Simulation summary

Task: estimate the CHGNet 0.3.0 (machine-learned potential) result for Ga3As2Sb (Cm).
Answer: cell volume V (Z = 4) 617.6 Å³

Q: What does r2SCAN+rVV10 give for NbHf2Se2Te4 (P3m1)?
A: The cell volume V (Z = 1) is 256.4 Å³.

Task: estimate the DFT (r2SCAN) result for LuAuAl2 (Cmcm).
Answer: cell volume V (Z = 4) 297.3 Å³

Q: What does optB86b-vdW give for YB2C2 (P4/mbm)?
A: The cell volume V is 101.4 Å³ and the number of formula units Z is 2.

Task: estimate the revPBE result for K2PdF4 (I4/mmm).
Answer: cell volume V 264.3 Å³ and number of atoms in the cell 14

Task: estimate the DFT (r2SCAN) result for InAl4As3Sb2 (Imm2).
Answer: cell volume V 530.1 Å³ and number of formula units Z 2

Task: estimate the DFT-PBEsol result for ZnBi2SnO6 (R3).
Answer: cell volume V (hexagonal axes, Z = 3) 400.9 Å³

Task: estimate the DFT-PBE result for Pd4GeSi3 (Pm).
Answer: cell volume V 123.5 Å³ and number of atoms in the cell 8